First-principles data

1. Y2CoTiO6 in P21/c: r²SCAN+U rms displacement along one axis at 0 K (Y) 0.037 Å, rms displacement along one axis at 0 K (Co) 0.039 Å, rms displacement along one axis at 0 K (Ti) 0.038 Å, rms displacement along one axis at 0 K (O) 0.055 Å
2. rhombohedral BaCa₂Zn₂Si₂ in #166: r2SCAN meta-GGA unscreened plasma energy of free electrons 2.80 eV, least unscreened plasma energy over polarisations 1.33 eV, lowest plasmon 11.92 eV, sunlight absorbed by an opaque piece 55 %, daylight through a 10 nm film 23 %, width of hyperbolic range 0.16 eV
3. monoclinic BiSe₂ in #12, T = 300 K: r²SCAN+rVV10 median free path (heat carriers) 17 nm, median speed (heat carriers) 1.4 km/s, median lifetime (heat carriers) 12 ps
4. monoclinic Li₆NiFe(CO₃)₂(PO₄)₂ in #6: r²SCAN+U hole mass (along a) 2.9 m_e
5. rhombohedral NaCl₃ in #166: r2SCAN meta-GGA volume 29 Å³/atom
6. trigonal Cr₄VTe₈ in #164: r²SCAN+rVV10 mean Bader basin volume (Cr) 12.2 Å³, mean Bader basin volume (V) 11.7 Å³, mean Bader basin volume (Te) 33.5 Å³
7. rhombohedral perovskite LaAlO₃, Al monovacancy, under the most favorable growth conditions for the defect: r²SCAN with HSE06 band edges (remark: further charges may be stable) formation energy with Fermi level in mid gap 1.04 eV
8. monoclinic KPd(SO₄)₂ in #12: r²SCAN shifted to the HSE06 gap calculated onset above band gap 0.52 eV, onset of direct absorption at 10 per μm 2.83 eV, direct absorption at 589 nm 0.00 per μm, efficiency of an ideal solar cell 0.5 μm thick by direct absorption 8.1 %
9. monoclinic Mg₂Si₅N₈ in #4, (010) surface plane: r2SCAN meta-GGA (remark: perhaps lowered by a distortion) surface energy 2.1 J/m2
10. tetragonal HfO₂(001) with a fcc Co(100) overlayer: r²SCAN+rVV10 (remark: this method failed a lab check: work of separation) work of separation 1.61 J/m²
11. hexagonal YMgGa in #189: r2SCAN meta-GGA resistivity times mean free path along worst axis 172 ×10⁻¹⁶ Ω m²
12. tetragonal B₂AsP in #122, electron carriers: r²SCAN + SOC highest power factor over relaxation time (300 K) 17 ×10¹⁰ W/(m K² s), highest power factor over relaxation time (600 K) 46 ×10¹⁰ W/(m K² s), highest power factor over relaxation time (900 K) 84 ×10¹⁰ W/(m K² s)
13. Ca2Au7Ga in P-4m2: r2SCAN meta-GGA interband ε2 (3 eV) 8.0, interband ε2 (5 eV) 5.3
14. rhombohedral ordered Cd₀.₈Zn₀.₂S in #160, H interstitial defect: r²SCAN with HSE06 band edges transition level above valence band (+1/-1) 1.79 eV, transition level below conduction band (+1/-1) 0.40 eV
15. tetragonal ordered CaIn₄.₅Ga₀.₅ in #123: r2SCAN meta-GGA plasma frequency 5.84 eV, rms Fermi velocity 8.26 ×10⁵ m/s, resistivity times mean free path 12.8 ×10⁻¹⁶ Ω m², lowest plasma frequency 4.78 eV, highest plasma frequency 6.31 eV, resistivity times mean free path along best axis 11.3 ×10⁻¹⁶ Ω m²
16. triclinic C₃₂H₂₈N₄NiO₈ in #2: r²SCAN+rVV10 magnetic moment 0.0 μB/atom
17. δ-WN in #187, (101̄1) surface plane, W termination above N: r2SCAN meta-GGA work function 4.2 eV [observed: WN (phase not stated): work function 5 eV]
18. monoclinic AuSb in #8: r2SCAN meta-GGA states at the Fermi level per eV per atom of its element (Au 5d) 0.085, states at the Fermi level per eV per atom of its element (Sb 5s) 0.033, states at the Fermi level per eV per atom of its element (Sb 5p) 0.43
19. trigonal SrZn₂Te₃ in #164: r2SCAN meta-GGA formation energy -0.7 eV/atom
20. triclinic C₃₆H₃₈ in #2: r²SCAN+rVV10 electrons per atom (filled shells, C 2p) 3.1, band centre from the valence band top (filled shells, C 2p) -5.04 eV, electrons per atom (filled shells, H 1s) 0.7, band centre from the valence band top (filled shells, H 1s) -5.27 eV
21. cubic PtAs₂ in #205: HSE06 + SOC undoped carriers of each sign (600 K) 8.3e+16 per cm³, undoped carriers of each sign (900 K) 1.4e+18 per cm³
22. triclinic ZnVSF₅ in #2, (001) surface plane, half a plane of S termination above half a plane of S and Zn: r2SCAN meta-GGA moment within spheres of topmost atoms (V) 1.26 μB
23. monoclinic Ti(SeO₃)₂ in #14, H interstitial defect, under the most favorable growth conditions for the defect: r²SCAN with HSE06 band edges formation energy with Fermi level at valence band top (charge +1) -1.93 eV, formation energy with Fermi level at valence band top (charge 0) 1.45 eV, formation energy with Fermi level at valence band top (charge -1) 5.00 eV
24. PtCrGeO6 in P42nm: r2SCAN meta-GGA electron mass (in the ab plane) 3.5 m_e, electron mass (along c) 7.0 m_e
25. tetragonal Pt₃Si in #127: r2SCAN meta-GGA states at Fermi level with spin-orbit coupling 0.18 per eV per atom, cohesive energy with spin-orbit coupling 5.46 eV/atom
26. NaNiP3O9 in R3: r²SCAN+U energy above hull 20 meV/atom, density 2.74 g/cm³
27. cubic Sr₂Sb₂O₇ in #227: a learned potential, on slabs that it relaxed and DFT didn't mean surface energy of the equilibrium shape, from slabs that a learned potential relaxed and DFT didn't 1.47 J/m², share of the equilibrium shape on its main form of face, from slabs that a learned potential relaxed and DFT didn't 62 %, flatness of the equilibrium shape, from slabs that a learned potential relaxed and DFT didn't 1, elongation of the equilibrium shape, from slabs that a learned potential relaxed and DFT didn't 1, sphericity of the equilibrium shape, from slabs that a learned potential relaxed and DFT didn't 0.98
28. trigonal Mo₂TiSe₆ in #162, same cell size and shape as Zr₂TiSe₆: HSE06 hybrid DFT largest spin moment on one atom 2.081 μB
29. tetragonal FrBa₂Cr₂F₁₁ in #139: r²SCAN+U mean Bader basin volume (Fr) 40.4 Å³, mean Bader basin volume (Ba) 23.1 Å³, mean Bader basin volume (Cr) 7.5 Å³, mean Bader basin volume (F) 14.9 Å³
30. melt-quenched amorphous Ge₃₄Sb₃₆Te₃₀ (at.%): r²SCAN+rVV10 (remark: a learned potential made the glass) density 5.79 g/cm³
31. amorphous B64N29H7 at 3.092 g/cm³: r²SCAN+rVV10 (remark: a learned potential made the glass; the glass is under strong stress) mean Born charge (B) 0.99 e, mean Born charge (H) 0.21 e, mean Born charge (N) -2.25 e
32. orthorhombic GaAlO₃ in #33, T = 300 K: r2SCAN meta-GGA frequency below which heat is carried (50%) 75 cm-1, frequency below which heat is carried (90%) 236 cm-1